1. LaAgO2 [P63/mmc]: PBEsol unit cell volume (8 atoms) 151.5 Å³
2. HgZr2AsTe2 [P-3m1]: r2SCAN unit cell volume (Z = 1) 169.0 Å³